DFT results

AgZrF₅ (Immm), electron transport / HSE06+SOC / 300 K Seebeck coefficient when doped to 1e+18 carriers per cubic centimeter -443 μV K⁻¹ / 300 K Seebeck coefficient when doped to 1e+19 carriers per cubic centimeter -250 μV K⁻¹ / 300 K Seebeck coefficient when doped to 1e+20 carriers per cubic centimeter -88 μV K⁻¹ / 300 K Seebeck coefficient when doped to 1e+21 carriers per cubic centimeter -68 μV K⁻¹
Ca2AuP (R3m) / r2SCAN+rVV10 / average volume per atom 26.5 A^3/atom
La4FeSn (P-1) / r2SCAN / enthalpy of formation -0.28 eV atom⁻¹
ZrVSn (I4/mmm) / r2SCAN / main component V_zz of the EFG tensor at Zr -3.38 ×10²¹ V/m² / η_Q(Zr) 0.00 / modulus of the zirconium nuclear quadrupole coupling e²Qq/h 14.4 MHz / position of the highest-frequency peak in the zirconium NQR spectrum 4.31 MHz / main component V_zz of the EFG tensor at V -0.52 ×10²¹ V/m² / η_Q(V) 0.11